Computed values

- TlSe-type InGaTe2 [I4/mcm], -2% biaxial strain in the (110) plane: GGA-PBEsol (remark: doubtful) lowest zone-center optical phonon frequency (negative if imaginary) -40.42 cm^-1
- BaCuGaSn2 [I4mm, #107]: GGA-PBEsol lowest zone-center optical phonon frequency (negative if imaginary) 75.93 cm^-1, ab-plane electron-phonon resistivity at 300 K 12.57 uOhm cm, c-axis ρe-ph at 300 K 29.67 uOhm cm, electron-phonon coupling parameter 0.348, electronic mean free path ℓ at 300 K 10.97 nm
- ordered In0.5Ga0.25Al0.25P [I-4, #82]: GGA-PBEsol lowest zone-center optical phonon frequency (negative if imaginary) 77.57 cm^-1, average lattice thermal conductivity at 300 K 30.45 W/m-K, κ_lat ⊥ c at 300 K 31.25 W/m-K, lattice thermal conductivity κL along c at 300 K 28.85 W/m-K, direction-averaged lattice contribution to the thermal conductivity at 300 K with every element isotopically pure 30.68 W/m-K
- CaRuCu2 [R3m, #160]: HSE lowest zone-center optical phonon frequency (negative if imaginary) 84.57 cm^-1
- Na4Se3S [P3m1]: DFT-LDA lowest zone-center optical phonon frequency (negative if imaginary) 46.32 cm^-1
- BaAg2P2 [I4/mmm, #139]: PET-OMAD-S (machine-learned potential) lowest zone-center optical phonon frequency (negative if imaginary) 35.22 cm^-1
- Hf2Ti2C [P-3m1], on the lattice of Hf2Ti2O: MACE-MPA-0 (machine-learned potential) lowest zone-center optical phonon frequency (negative if imaginary) 66.49 cm^-1
- ordered LiIn0.5Ga0.5O2 [I-4, #82], P = 3 GPa: r²SCAN lowest zone-center optical phonon frequency (negative if imaginary) 153.7 cm^-1